Calculated properties

LiCo2Rh in Pm, no. 6 by r2SCAN -> cell volume (Z = 10) 475.6 Å³
AlB5As6 in Amm2, no. 38 by PBE+D3(BJ) -> cell volume (Z = 2) 451.6 Å³, volume per atom 18.82 Å³